Simulation summary

When Sc2ZrZn5 (space group I4/mmm, #139) is calculated with DFT (r2SCAN), the unit cell volume is 273.6 Å³ and the number of atoms in the cell is 16.
When SC16 GaAs (space group Pa-3, #205) is calculated with MACE-MPA-0+D3(BJ) (machine-learned potential), the unit-cell volume (16 atoms) is 338.8 Å³.
We ran r2SCAN+D3(BJ)-ATM on LaAuGa (space group P63/mmc) and found that its cell volume V is 140.8 Å³ and its number of atoms in the cell is 6.
When Rb2Zr4O3N3 (space group P3m1, #156) is calculated with DFT (r2SCAN), the unit-cell volume is 171.2 Å³ and the number of atoms in the cell is 12.
We ran DFT (LDA) on NiCu2Au (space group P2/m) and found that its cell volume V (Z = 2) is 97.91 Å³ and its volume per atom is 12.24 Å³.
When NaTlGa2Te4 (space group I422, #97) is calculated with DFT-PBEsol, the unit-cell volume is 455.8 Å³ and the number of atoms in the cell is 16.
We ran SevenNet-0 (machine-learned potential) on TiZrO4 (space group Cmmm) and found that its volume of the conventional unit cell is 144.2 Å³, its number of formula units Z is 2 and its volume per atom is 12.02 Å³.
When Y3Mg3PtCuAg (space group P-6, #174) is calculated with DFT (r2SCAN), the unit cell volume (Z = 1) is 198.6 Å³.
When CrMnAl2 (space group P4mm, #99) is calculated with DFT (r2SCAN), the unit cell volume (4 atoms) is 55.16 Å³.
We ran mBEEF on Cs2PtCl6 (space group Fm-3m, #225) and found that its unit-cell volume (36 atoms) is 1163 Å³.
We ran DFT (r2SCAN) on CuWO3F2 (space group P2_1/m, #11) and found that its unit cell volume (Z = 2) is 177.8 Å³.
When TiVC2 (space group R-3m, #166) is calculated with DFT-PBEsol, the volume of the unit cell (hexagonal axes) is 111.1 Å³ and the number of formula units Z is 3.
When Hg2Cd2ZnSe5 (space group I-4m2, #119) is calculated with DFT (r2SCAN), the volume of the conventional unit cell is 555.2 Å³ and the number of formula units Z is 2.
We ran rVV10 on P2Te3 (space group C2/m, #12) and found that its unit-cell volume (Z = 2) is 271.7 Å³ and its volume per atom is 27.17 Å³.
We ran DFT (r2SCAN) on BaNb2O6 (space group Pbam, #55) and found that its conventional cell volume is 250.2 Å³, its number of formula units Z is 2 and its volume per atom is 13.90 Å³.
We ran SevenNet-l3i5 (machine-learned potential) on SrCd2Sb2 (space group P-3m1, #164) and found that its volume of the unit cell is 157.8 Å³, its number of atoms in the cell is 5 and its volume per atom is 31.56 Å³.